Crystal	Symmetry	Functional	Result
ZnInAlO4	Cmcm	DFT (r2SCAN)	volume of the unit cell (28 atoms) 322.3 Å³; volume per atom 11.51 Å³
B2NP	P-6m2	r2SCAN+rVV10	volume of the unit cell (Z = 1) 52.69 Å³
SrAl2P2	R-3m	r2SCAN+SOC	volume of the unit cell (hexagonal axes) 342.4 Å³; number of atoms in the cell 15; volume per atom 22.83 Å³
KLaSn2O6	P4/mmm	DFT-PBEsol	volume of the unit cell (Z = 1) 134.0 Å³; volume per atom 13.40 Å³
Ca8Al3	C2/m	DFT (r2SCAN)	volume of the unit cell (Z = 4) 1411 Å³
Al2In2BiAs2Sb	Pmm2	PBE+D3	volume of the unit cell 236.4 Å³; number of atoms in the cell 8
HfNi3Be2	P6/mmm	DFT (r2SCAN)	volume of the unit cell (Z = 1) 67.20 Å³; volume per atom 11.20 Å³
BaCaSn2O6	P4/mmm	MACE-MPA-0+D3(BJ) (machine-learned potential)	volume of the unit cell 137.8 Å³; number of atoms in the cell 10
PrAgZn	Imm2	DFT (r2SCAN)	volume of the unit cell 271.1 Å³; number of atoms in the cell 12
VTiO4	Cmmm	DFT-PBEsol	volume of the unit cell (Z = 2) 120.5 Å³; volume per atom 10.04 Å³
Ba2YFeO6	Fm-3m	r2SCAN+U	volume of the unit cell 551.6 Å³; number of atoms in the cell 40
Sc3Cu4Ge4	Immm	DFT (r2SCAN)	volume of the unit cell (22 atoms) 346.3 Å³; volume per atom 15.74 Å³
Cd2HfZrN4	P2/m	hybrid DFT (HSE06)	volume of the unit cell (8 atoms) 101.6 Å³; volume per atom 12.70 Å³
EuHg2	P6/mmm	DFT-PBEsol	volume of the unit cell 74.59 Å³; number of formula units Z 1
SnGe5Se12	C2	PET-OMat-S+D3(BJ) (machine-learned potential)	volume of the unit cell 1061 Å³; number of formula units Z 2
Cu2Cd3Sn	Cmmm	DFT (r2SCAN)	volume of the unit cell (12 atoms) 224.1 Å³
selenium	Cmcm	r2SCAN+D3(BJ)	volume of the unit cell 233.7 Å³; number of atoms in the cell 8; volume per atom 29.21 Å³
tin dioxide	P42/nmc	PET-OMAD-S+D3(BJ) (machine-learned potential)	volume of the unit cell 67.25 Å³; number of formula units Z 2; volume per atom 11.21 Å³
LiInAsCl	R3m	DFT-PBEsol	volume of the unit cell (hexagonal axes) 310.4 Å³; number of formula units Z 3
Ni2InRhO6	R3	DFT (r2SCAN)	volume of the unit cell (hexagonal axes) 310.5 Å³; number of formula units Z 3
Y2FeZnC	P4/mmm	PET-OMat-S (machine-learned potential)	volume of the unit cell 90.22 Å³; number of atoms in the cell 5; volume per atom 18.04 Å³
GaIn3O6	R3	SevenNet-0 (machine-learned potential)	volume of the unit cell (hexagonal axes) 372.4 Å³; number of formula units Z 3
β-Ga2O3	C2/m	DFT (LDA)	volume of the unit cell 205.2 Å³; number of formula units Z 4
CsRb2BiF6	R3	PET-MAD-S 1.6 (machine-learned potential)	volume of the unit cell (hexagonal axes, Z = 3) 701.5 Å³; volume per atom 23.38 Å³
ScInGa2Al4O12	P1	DFT-PBEsol	volume of the unit cell (20 atoms) 214.0 Å³; volume per atom 10.70 Å³
GeSc2Te4	I-4m2	optB88-vdW	volume of the unit cell (Z = 2) 415.9 Å³
Re2Al	I4/mmm	r2SCANh	volume of the unit cell (Z = 2) 84.66 Å³; volume per atom 14.11 Å³
TaWS3Se	Pm	r2SCAN+D3(BJ)	volume of the unit cell 115.6 Å³; number of atoms in the cell 6
KSr2Y2Ge2O8(AsO4)	P21/m	hybrid DFT (HSE06)	volume of the unit cell (Z = 2) 638.0 Å³; volume per atom 15.95 Å³
Y2ZnSi3	Fddd	DFT (r2SCAN)	volume of the unit cell 1822 Å³; number of formula units Z 16
Mn6FeInO2	Fm-3m	MS-B86bl	volume of the unit cell 517.1 Å³; number of formula units Z 4
SrNbF6	Fm-3m	DFT (LDA)	volume of the unit cell (32 atoms) 642.7 Å³